First-principles data

YCoGa5 in P4/mmm; r2SCAN; total magnetic moment per formula unit 0.00 μB
TiTaH3 in P4/nmm; r2SCAN; total magnetic moment per formula unit 0.00 μB